First-principles data

[DFT-PBEsol] (100)-oriented tetragonal Nb4N3 surface: E_vac − EF = 3.25 eV